Simulation summary

crystal, space group, functional, result
orthorhombic AuY, Cmcm, r2SCAN, mean Bader atomic volume of yttrium 16.1 Å^3; mean Bader atomic volume of gold 31.5 Å^3
KSb3O5, P21/c, r2SCAN, mean Bader atomic volume of potassium 20.7 Å^3; mean Bader atomic volume of antimony 23.3 Å^3; mean Bader atomic volume of oxygen 16.2 Å^3
monoclinic Ir2Sr2Si2B, C2/m, r2SCAN, mean Bader atomic volume of strontium 18.8 Å^3; mean Bader atomic volume of iridium 27.1 Å^3; mean Bader atomic volume of silicon 19.9 Å^3; mean Bader atomic volume of boron 11.3 Å^3
monoclinic AuNaP, C2/m, r2SCAN, mean Bader atomic volume of sodium 10.0 Å^3; mean Bader atomic volume of gold 29.6 Å^3; mean Bader atomic volume of phosphorus 25.2 Å^3
C20H24CoN14O4, P-1, r²SCAN+rVV10, mean Bader atomic volume of cobalt 9.2 Å^3; mean Bader atomic volume of carbon 9.6 Å^3; mean Bader atomic volume of oxygen 17.7 Å^3; mean Bader atomic volume of nitrogen 13.2 Å^3; mean Bader atomic volume of hydrogen 4.8 Å^3
tetragonal SnAg2Pd9, P4/mmm, r2SCAN, mean Bader atomic volume of palladium 15.8 Å^3; mean Bader atomic volume of silver 15.1 Å^3; mean Bader atomic volume of tin 15.0 Å^3
tetragonal Fe8Cr, I4/mmm, r2SCAN, mean Bader atomic volume of chromium 11.1 Å^3; mean Bader atomic volume of iron 11.8 Å^3
tetragonal GaAgSiS4, I-4, r2SCAN, mean Bader atomic volume of silver 21.2 Å^3; mean Bader atomic volume of gallium 12.6 Å^3; mean Bader atomic volume of silicon 5.8 Å^3; mean Bader atomic volume of sulfur 28.8 Å^3
Ba2YTaO6, Fm-3m, r2SCAN, mean Bader atomic volume of barium 23.1 Å^3; mean Bader atomic volume of yttrium 11.8 Å^3; mean Bader atomic volume of tantalum 8.8 Å^3; mean Bader atomic volume of oxygen 14.1 Å^3
hexagonal In3Pd2Ti3, P-62m, r2SCAN, mean Bader atomic volume of titanium 11.6 Å^3; mean Bader atomic volume of palladium 21.3 Å^3; mean Bader atomic volume of indium 22.6 Å^3
rhombohedral GaZn3Pt3, R-3m, r2SCAN, mean Bader atomic volume of platinum 20.3 Å^3; mean Bader atomic volume of zinc 12.0 Å^3; mean Bader atomic volume of gallium 12.8 Å^3
orthorhombic K3Hg3S2O6Br5, Pnma, r2SCAN, mean Bader atomic volume of potassium 21.3 Å^3; mean Bader atomic volume of mercury 24.2 Å^3; mean Bader atomic volume of sulfur 7.2 Å^3; mean Bader atomic volume of bromine 36.2 Å^3; mean Bader atomic volume of oxygen 18.5 Å^3
rhombohedral SnNp3K3S8, R-3m, r²SCAN+rVV10, mean Bader atomic volume of potassium 21.5 Å^3; mean Bader atomic volume of neptunium 20.9 Å^3; mean Bader atomic volume of tin 17.0 Å^3; mean Bader atomic volume of sulfur 33.0 Å^3
monoclinic Er3ONS2, C2/m, r2SCAN, mean Bader atomic volume of erbium 14.3 Å^3; mean Bader atomic volume of oxygen 13.2 Å^3; mean Bader atomic volume of nitrogen 17.5 Å^3; mean Bader atomic volume of sulfur 28.5 Å^3
rhombohedral Ag2TlKBr6, R3, r²SCAN+rVV10, mean Bader atomic volume of potassium 21.3 Å^3; mean Bader atomic volume of thallium 20.1 Å^3; mean Bader atomic volume of silver 20.2 Å^3; mean Bader atomic volume of bromine 35.9 Å^3
monoclinic Fe2Nd2Si2C, C2/m, r2SCAN, mean Bader atomic volume of neodymium 19.2 Å^3; mean Bader atomic volume of iron 13.6 Å^3; mean Bader atomic volume of silicon 20.6 Å^3; mean Bader atomic volume of carbon 13.3 Å^3
orthorhombic Nb4LiO6, Pmmm, r2SCAN, mean Bader atomic volume of lithium 3.5 Å^3; mean Bader atomic volume of niobium 12.3 Å^3; mean Bader atomic volume of oxygen 14.2 Å^3
orthorhombic MnZr3, Cmcm, r2SCAN, mean Bader atomic volume of zirconium 20.8 Å^3; mean Bader atomic volume of manganese 22.9 Å^3
Cu5Sn, C2/m, r2SCAN, mean Bader atomic volume of copper 12.3 Å^3; mean Bader atomic volume of tin 17.3 Å^3
trigonal Bi3Ca9N2, P-3m1, r²SCAN+rVV10, mean Bader atomic volume of calcium 15.6 Å^3; mean Bader atomic volume of bismuth 55.3 Å^3; mean Bader atomic volume of nitrogen 19.7 Å^3
tetragonal PdCs3H5, P4/mbm, r2SCAN, mean Bader atomic volume of cesium 39.2 Å^3; mean Bader atomic volume of palladium 28.4 Å^3; mean Bader atomic volume of hydrogen 12.6 Å^3
tetragonal Zn4CoZr5, P4/mmm, r2SCAN, mean Bader atomic volume of zirconium 16.4 Å^3; mean Bader atomic volume of cobalt 19.1 Å^3; mean Bader atomic volume of zinc 19.7 Å^3
monoclinic IrPdSe4, P2/m, r²SCAN+rVV10, mean Bader atomic volume of palladium 16.0 Å^3; mean Bader atomic volume of iridium 17.2 Å^3; mean Bader atomic volume of selenium 21.5 Å^3
orthorhombic FeY2La, Pnma, r2SCAN, mean Bader atomic volume of lanthanum 30.3 Å^3; mean Bader atomic volume of yttrium 24.5 Å^3; mean Bader atomic volume of iron 32.6 Å^3
Ca6RhAg5, Cmmm, r2SCAN, mean Bader atomic volume of calcium 14.6 Å^3; mean Bader atomic volume of rhodium 34.5 Å^3; mean Bader atomic volume of silver 33.0 Å^3
orthorhombic BaSeS3, Pnma, r²SCAN+rVV10, mean Bader atomic volume of barium 27.0 Å^3; mean Bader atomic volume of selenium 18.3 Å^3; mean Bader atomic volume of sulfur 28.8 Å^3
monoclinic Pt3CoV, C2/c, r2SCAN, mean Bader atomic volume of vanadium 9.1 Å^3; mean Bader atomic volume of cobalt 10.5 Å^3; mean Bader atomic volume of platinum 17.0 Å^3
Zn2MnWN4, I-42m, r2SCAN, mean Bader atomic volume of zinc 10.6 Å^3; mean Bader atomic volume of manganese 11.3 Å^3; mean Bader atomic volume of tungsten 11.7 Å^3; mean Bader atomic volume of nitrogen 13.7 Å^3
La2AgZn6, Fm-3m, r2SCAN, mean Bader atomic volume of lanthanum 23.7 Å^3; mean Bader atomic volume of silver 22.4 Å^3; mean Bader atomic volume of zinc 19.1 Å^3
orthorhombic PtIrLa, Imma, r2SCAN, mean Bader atomic volume of lanthanum 19.0 Å^3; mean Bader atomic volume of iridium 19.7 Å^3; mean Bader atomic volume of platinum 19.5 Å^3
orthorhombic Cu5Mg16Y5, Cmcm, r2SCAN, mean Bader atomic volume of yttrium 18.9 Å^3; mean Bader atomic volume of magnesium 17.1 Å^3; mean Bader atomic volume of copper 39.9 Å^3
Fe2Si, P-62m, r2SCAN, mean Bader atomic volume of iron 11.0 Å^3; mean Bader atomic volume of silicon 12.5 Å^3